formula; space group; theory; cell volume V [Å³]; number of atoms in the cell; volume per atom [Å³]
C₁₀H₁₃Cl₃N₄Ni; Cc, monoclinic; r2SCAN+rVV10; 1343; 124; 10.83